First-principles data

At the DFT-r2SCAN level, MoCoP (space group Pnma) shows a cell volume V of 143.4 Å³, a number of atoms in the cell of 12 and a volume per atom of 11.95 Å³.